At the r²SCAN+D4 level, S (R-3, no. 148) shows a shear modulus of 8 GPa and a Young's modulus of 20 GPa. Experiment gives S (Fddd) a Young's modulus of 19.4 GPa. Experiment gives S (orthorhombic, Fddd) a shear modulus of 5.3 GPa (single crystal, 298 K, isotropic aggregate value).
According to r²SCAN+rVV10, Ba6Se5 (C2/m, no. 12) has a shear modulus of 18.9 GPa, a Young's modulus of 47.4 GPa, a Poisson ratio of 0.25, a density of 4.73 g/cm³, a hydrostatic bulk modulus of 32.0 GPa and a universal anisotropy index of 1.0.
According to r²SCAN, CaLa2RuO6 (P2_1/c, no. 14) (remark: without LO-TO splitting) has a top optical phonon of 655 cm-1.
At the r²SCAN level, Mn6AlGe (P4/mmm, no. 123) shows an interband ε2 (0.5 eV) of 42, an interband ε2 (0.75 eV) of 46, an interband ε2 (1 eV) of 38, an interband ε2 (1.25 eV) of 27, an interband ε2 (1.5 eV) of 24 and an interband ε2 (2 eV) of 21.
According to HSE06+SOC, conduction electrons in K3LuV2O8 (P-3m1, no. 164) has a Seebeck coefficient at 600 K (doping 1e+18 per cm³) of -711 μV/K, a Seebeck coefficient at 600 K (doping 1e+19 per cm³) of -513 μV/K, a Seebeck coefficient at 600 K (doping 1e+20 per cm³) of -318 μV/K and a Seebeck coefficient at 600 K (doping 1e+21 per cm³) of -144 μV/K.
At the r²SCAN level, Ge3MoN3 (P6_3/mmc, no. 194) shows a density of 6.29 g/cm³, an energy above competing phases of 507 meV/atom, a cohesive energy of 4.27 eV/atom and a states at Fermi level of 0.27 per eV per atom.
According to r²SCAN+U, NiF2 (Pbcn) has a Neel temperature of 54 K, a mean field temperature of 71 K, a Curie Weiss temperature of -73 K, a magnon bandwidth of 19 meV and a fastest magnon speed of 6.0 km/s. As measured, NiF2 (P42/mnm) has a Curie-Weiss temperature of -115 K. As measured, NiF2 (rutile, P42/mnm) has a Néel temperature of 73 K.
According to r²SCAN+rVV10, C10H10Cl2CoN2O2 (C2/c, no. 15) has an other spins edge below the valence band top of 0.91 eV and an other spins edge above the conduction band bottom of 0.57 eV.
At the r²SCAN level, Mg3Pd4Sn (I4/mmm) shows a states at the Fermi level of 0.36 per eV per atom.
At the r²SCAN+rVV10 level, C34H42Cl2N2 (P-1, no. 2) shows a quadrupole coupling size (Cl) of 68.6 MHz and a highest NQR line (Cl) of 34.4 MHz.
At the MACE-MPA-0 (machine-learned potential) level, Ta2V3 (Fmmm, no. 69) shows a lowest optical phonon at the zone centre (negative if imaginary) of 68.86 cm⁻¹.
At the r²SCAN level, CaRh2Zn2B (P4/mmm, no. 123) shows a calculated band gap of 0.00 eV.
At the HSE level, InSb3Te6 (R3m, no. 160) shows a calculated band gap of 0.18 eV.
According to r²SCAN, Pd2AgBi (Fm-3m, no. 225) has a unscreened plasma energy of free electrons of 5.93 eV, a lowest plasmon of 11.37 eV, a sunlight absorbed by an opaque piece of 41 %, a daylight through a 10 nm film of 32 % and a mean interband ε2 from 800 to 2500 nm of 24.
According to r²SCAN, Y6Co2Ga (Immm, no. 71) has a shear modulus of 29.7 GPa, a Young's modulus of 75.2 GPa, a Poisson ratio of 0.26, a density of 5.35 g/cm³, a hydrostatic bulk modulus of 53.0 GPa and a universal anisotropy index of 0.03.
According to r²SCAN, Ni6AlGe (P4/mmm, no. 123) has a largest atomic moment of 0.33 μB, a magnetisation of 0.17 T, a size of the spin polarisation at Fermi level of 73 % and a lead of parallel spins over the best other order of 12 meV per magnetic atom.